MgScCo₄ (F-43m) / r²SCAN+rVV10 / conventional cell volume: 319.9 Å³ / number of formula units Z: 4 / volume per atom: 13.33 Å³
Zn3IrAu2 (P4/mmm) / rMS-RPBEl / conventional cell volume: 88.84 Å³ / number of formula units Z: 1